| Formula | Symmetry | Method | Electron-phonon coupling λ with 0.1 holes per atom in r2SCAN | Logarithmic mean energy of the phonons that couple with 0.1 holes per atom in r2SCAN [meV] | Superconducting temperature by anisotropic theory with 0.1 holes per atom in r2SCAN [K] | Superconducting temperature with 0.1 holes per atom in r2SCAN [K] |
|---|---|---|---|---|---|---|
| HgBeTe2 | I-42d | DFT (r2SCAN) | 0.42 | 10.9 | 0.5 | 0.5 |